Crystal & Space group & Theory & Result \\
\hline
Ti$_2$Mo$_2$CN & Imm2, No. 44 & LDA & volume of the unit cell 144.1 Å³; number of formula units Z 2 \\
PtAg3 & P63/mmc & EAM (force field) & volume of the unit cell (Z = 2) 128.6 Å³; volume per atom 16.07 Å³ \\
AuPd$_2$ & Immm, No. 71 & PET-OMAD-S (machine-learned potential) & volume of the unit cell 91.84 Å³; number of atoms in the cell 6 \\
InGa$_5$P$_3$Sb$_3$ & P3m1, No. 156 & PET-OMat-S (machine-learned potential) & volume of the unit cell (Z = 1) 314.9 Å³ \\
V$_2$MoO$_8$ & C2/m, No. 12 & r2SCAN & volume of the unit cell 274.6 Å³; number of formula units Z 2 \\
MgZnSn$_2$As$_4$ & I-4, No. 82 & HSE06 & volume of the unit cell 424.0 Å³; number of formula units Z 2 \\
Sr$_3$Bi$_4$ & Fdd2, No. 43 & PBE & volume of the unit cell 2143 Å³; number of formula units Z 8; volume per atom 38.27 Å³ \\
CdHgZnS$_3$ & C2, No. 5 & r2SCAN & volume of the unit cell 504.6 Å³; number of atoms in the cell 24 \\
SrYMnFeO$_6$ & P-1, No. 2 & r²SCAN+U & volume of the unit cell 224.8 Å³; number of formula units Z 2; volume per atom 11.24 Å³ \\
cristobalite SiO$_2$ & P4$_1$2$_1$2, No. 92 & SevenNet-l3i5 (machine-learned potential) & volume of the unit cell (12 atoms) 184.9 Å³ \\
CaBiI & P4/nmm, No. 129 & rev-vdW-DF2 & volume of the unit cell (6 atoms) 193.6 Å³ \\
L12 La3In & Pm-3m & r2SCAN & volume of the unit cell 131.2 Å³; number of formula units Z 1 \\
NaBTiO$_4$ & I-4, No. 82 & PBEsol & volume of the unit cell (14 atoms) 177.8 Å³ \\
NiMn & P4/mmm, No. 123 & PBEsol & volume of the unit cell (Z = 1) 21.94 Å³ \\
Ta$_2$As$_3$ & C2/m, No. 12 & PBEsol & volume of the unit cell (20 atoms) 370.2 Å³ \\
orthorhombic SrSnO$_3$ & Pnma, No. 62 & PET-OMat-S (machine-learned potential) & volume of the unit cell 275.5 Å³; number of atoms in the cell 20 \\
CsLaTe$_2$ & R-3m, No. 166 & PBEsol & volume of the unit cell (hexagonal axes, Z = 3) 500.2 Å³; volume per atom 41.68 Å³ \\
Ti$_3$C & R-3c, No. 167 & PBEsol & volume of the unit cell (hexagonal axes) 336.2 Å³; number of formula units Z 6 \\
VRhGe & Pnma, No. 62 & r2SCAN & volume of the unit cell 175.1 Å³; number of atoms in the cell 12 \\
Co$_2$GeS$_4$ & Pnma, No. 62 & r2SCAN & volume of the unit cell 461.4 Å³; number of atoms in the cell 28; volume per atom 16.48 Å³ \\
CaSn$_2$O$_4$ & Imma, No. 74 & r2SCAN & volume of the unit cell (Z = 4) 430.6 Å³ \\
GaAl$_3$N$_4$ & P-4m2, No. 115 & SCAN & volume of the unit cell 84.97 Å³; number of formula units Z 1 \\
NiAs-type PtSb & P63/mmc & r2SCAN & volume of the unit cell (Z = 2) 83.56 Å³; volume per atom 20.89 Å³ \\
AgBr & P4/nmm & vdW-DF-cx & volume of the unit cell (Z = 6) 301.1 Å³; volume per atom 25.09 Å³ \\